Within r2SCAN, NaCuPaSe4 (P21/m) is found to have an EFG V$_{zz}$ (Na) of -0.63 ×10²¹ V/m², an electric field gradient asymmetry η at the sodium nucleus of 0.84, a Na NQCC (absolute value) of 1.58 MHz, a highest pure quadrupole resonance frequency of sodium of 0.878 MHz, an EFG V$_{zz}$ (Cu) of -4.34 ×10²¹ V/m² and an electric field gradient asymmetry η at the copper nucleus of 0.56. Within HSE06, hexagonal Ge$_{3}$Sb$_{2}$O$_{9}$ (P6$_{3}$/m, #176) is found to have a total magnetic moment per atom of 0.00 μB/atom. Tl2UPuBr8 (P2/m) was studied in r²SCAN+U, where its J$_{s}$ equals 0.20 T. trigonal HgGeS (P3m1, #156) was studied in GW (G0W0@r²SCAN), where its calculated E$_{gap}$ equals 1.36 eV. β-nickel monoaluminide (+3% shear strain between [110] and [001]) was studied in CHGNet 0.3.0 (machine-learned potential), where its frequency of the lowest Γ-point optical mode (negative values denote imaginary frequencies) equals 157.6 1/cm. Within r²SCAN+rVV10, AsTe (P-3m1) is found to have an atomic volume of 26.7 Å3/atom. tetragonal Ba$_{8}$As$_{5}$F (I$\bar{4}$, #82) was studied in r²SCAN + SOC, where its spin splitting of the valence band equals 0.00 meV and its CB spin splitting equals 0.00 meV. Within r²SCAN+rVV10 with HSE06 band edges, P4/nmm ThOSe(001) on Immm Li2PdO2(001) is found to have a valence band offset E$_{v}$(film) − E$_{v}$(substrate) of -0.545 eV and a conduction band offset E$_{c}$(film) − E$_{c}$(substrate) of -2.48 eV. Al on Si's site in MgAl2SiN4 (I-42m) was studied in HSE06, where its transition level ε(0/−) measured from the VBM equals 0.90 eV and its transition level ε(0/−) measured down from the CBM equals 3.58 eV. Within r2SCAN, TaMo6 (C2/m) is found to have a shortest Mo–Mo bond length of 2.72 angstrom and a minimum Ta–Mo interatomic distance of 2.76 angstrom. tetragonal TaNi$_{6}$Cd (P4/mmm, #123) was studied in LAK, where its average DOS within approximately ±0.2 eV of the Fermi level equals 0.832 states/eV per atom. Within r²SCAN+rVV10, Ba4BiSbO (I4mm) (at 600 K) is found to have a cutoff frequency for 50% of the phonon heat transport of 32 1/cm and a cutoff frequency for 90% of the phonon heat transport of 114 1/cm. rhombohedral Cu$_{2}$MnTi$_{3}$S$_{8}$ (R$\bar{3}$m, #166) was studied in r2SCAN, where its Cu-3d N(E$_{F}$) per eV per Cu atom equals 0.10, its Mn-3d N(E$_{F}$) per eV per Mn atom equals 0.34, its Ti-3d N(E$_{F}$) per eV per Ti atom equals 0.75 and its S-3p N(E$_{F}$) per eV per S atom equals 0.13. Within HSE06+D3, tetragonal germanium(IV) bromide (GeBr$_{4}$) (I$\bar{4}$2m, #121) (at 1.5 GPa) is found to have a volumetric change of -18.24 %. Within r²SCAN+rVV10, α-Ti(HAsO$_{4}$)$_{2}$·H$_{2}$O is found to have an average Bader volume of Ti of 6.8 Å^3, an average Bader volume of H of 1.8 Å^3, an average Bader volume of As of 7.6 Å^3 and an average Bader volume of O of 15.4 Å^3. CsBi2Cl7 (Cmmm) was studied in r²SCAN+rVV10, where its EFG V$_{zz}$ (Cs) equals -3.75 ×10²¹ V/m², its electric field gradient asymmetry η at the cesium nucleus equals 0.93, its Cs NQCC (absolute value) equals 0.311 MHz, its highest pure quadrupole resonance frequency of cesium equals 0.061 MHz, its EFG V$_{zz}$ (Bi) equals 11.1 ×10²¹ V/m² and its electric field gradient asymmetry η at the bismuth nucleus equals 0.85. orthorhombic MnFe$_{2}$ (Cmcm, #63) was studied in r2SCAN, where its imaginary part of the dielectric constant due to interband transitions at 3 eV equals 12 and its imaginary part of the dielectric constant due to interband transitions at 5 eV equals 6.9. trigonal CaAlC$_{2}$ (P$\bar{3}$1m, #162) was studied in r²SCAN+rVV10 (remark: the magnetic order is undecided), where its highest magnetic moment on any atom equals 0.07 μB, its J$_{s}$ equals 0.04 T and its abs(P(E$_{F}$)) equals 36 %. Within r2SCAN, CaAgAl3 (Cmcm) is found to have an imaginary part of the dielectric constant due to interband transitions at 3 eV of 17 and an imaginary part of the dielectric constant due to interband transitions at 5 eV of 3.8. rhombohedral AgLaSe$_{2}$ (R$\bar{3}$m, #166) was studied in MACE-MPA-0 (machine-learned potential), where its frequency of the lowest Γ-point optical mode (negative values denote imaginary frequencies) equals 32.27 1/cm. Within r²SCAN with HSE06 band edges, the Al$_{\mathrm{Ti}}$ defect in orthorhombic Ba$_{3}$Ti$_{2}$O$_{7}$ (Fmm2, #42) (in the growth that favours it most) is found to have an E$_{f}$(q = +2, E$_{F}$ = E$_{VBM}$) of 0.38 eV and an E$_{f}$(q = -1, E$_{F}$ = E$_{VBM}$) of 2.30 eV. Within r2SCAN, monoclinic AgAlSn (P2$_{1}$/m, #11) is found to have a G of 20.1 GPa, a Young's modulus E of 54.9 GPa, a transverse contraction ratio of 0.36, a ρ of 6.92 g/cm3, a bulk modulus of elasticity of 67.0 GPa and a Ranganathan–Ostoja-Starzewski anisotropy index of 1.9. Within r2SCAN, cubic Ca$_{3}$In$_{2}$Si$_{3}$O$_{12}$ (Ia$\bar{3}$d, #230) is found to have an energy separation between the two highest valence bands of 0.00 eV. hexagonal Pb$_{2}$TaS$_{2}$ (P6$_{3}$/mmc, #194) was studied in vdW-DF3-opt2, where its atomic volume equals 23.7 Å3/atom.